First-principles data

## LiBaPO4 in P31c
DFT-r2SCAN results
formation energy: -2.93 eV per atom

## rhombohedral TiZn6 in R-3m
DFT-r2SCAN results
formation energy: -0.12 eV per atom

## orthorhombic Sc2TaN3O in Immm
DFT-r2SCAN results
formation energy: -1.72 eV per atom

## AuBi in P63/mmc
DFT-HSE06 results
remark: doubtful: it includes the strain energy of another functional's geometry
formation energy: -0.03 eV per atom

## triclinic C18H14FNO2 in P-1
r2SCAN+rVV10 results
formation energy: -0.17 eV per atom

## Zr2CrFe3 in R-3m
DFT (LDA) results
remark: not the ground state; doubtful: it includes the strain energy of another functional's geometry
formation energy: -0.14 eV per atom

## LiRh2Si in Fm-3m
DFT-r2SCAN results
formation energy: -0.88 eV per atom

## monoclinic Mo2SiO8 in C2
vdW-DF3-opt2 results
formation energy: -2.22 eV per atom

## hexagonal Hg2Tl6Sb in P-62m
DFT-r2SCAN results
formation energy: -0.02 eV per atom

## monoclinic Li2Tl2NpSe4 in C2/m
r2SCAN+rVV10 results
formation energy: -1.17 eV per atom

## CeCuSn in P63/mmc
DFT-r2SCAN results
formation energy: -0.60 eV per atom

## TiMo7 in R-3m
DFT-r2SCAN results
formation energy: -0.08 eV per atom

## tetragonal TaPt in P4/nmm
DFT (LDA) results
formation energy: -0.61 eV per atom

## orthorhombic Ti4SiN2 in Cmcm
DFT-r2SCAN results
formation energy: -1.43 eV per atom

## Sc2Zn6Sn3 in P-62m
DFT-r2SCAN results
formation energy: -0.15 eV per atom

## monoclinic Mg2Ge3O8 in C2/m
DFT-r2SCAN results
formation energy: -2.19 eV per atom

## NiScON in P4/mmm
DFT-r2SCAN results
formation energy: -1.72 eV per atom

## tetragonal Ti4VN4 in I4/m
DFT-r2SCAN results
formation energy: -1.72 eV per atom

## MgHg2Zn3Te6 in P3m1
r2SCAN+D3(BJ) results
remark: doubtful: it includes the strain energy of another functional's geometry
formation energy: -0.47 eV per atom

## tetragonal LaHgAsO in P4/nmm
DFT-r2SCAN results
formation energy: -1.83 eV per atom

## tetragonal ScHfZnSn in P4mm
DFT (LDA) results
remark: doubtful: it includes the strain energy of another functional's geometry
formation energy: -0.31 eV per atom

## orthorhombic CdZn4Se3Te2 in Imm2
vdW-DF-cx results
remark: doubtful: it includes the strain energy of another functional's geometry
formation energy: -0.50 eV per atom

## orthorhombic PbTcO3 in Imma
DFT-r2SCAN results
formation energy: -1.51 eV per atom

## orthorhombic C12H12Br2CdN4O6 in Fdd2
r2SCAN+rVV10 results
formation energy: -0.18 eV per atom

## K2BiOF5 in I4mm
DFT-r2SCAN results
formation energy: -2.29 eV per atom

## rhombohedral CaZnAl in R-3m
DFT-r2SCAN results
formation energy: -0.34 eV per atom

## tetragonal CdAl2SiP4 in I-42m
DFT-r2SCAN results
formation energy: -0.52 eV per atom

## rhombohedral Au2InAl3 in R-3m
DFT-r2SCAN results
formation energy: -0.42 eV per atom

## rhombohedral BaPdGaAl in R3m
DFT-r2SCAN results
formation energy: -0.61 eV per atom

## MgMoN2 in P63/mmc
DFT (LDA) results
remark: doubtful: it includes the strain energy of another functional's geometry
formation energy: -1.29 eV per atom

## Co3Ir in Pm-3m
DFT-r2SCAN results
formation energy: 0.02 eV per atom

## trigonal SnBiTe3 in P-31m
r2SCAN+D3(BJ) results
formation energy: -0.21 eV per atom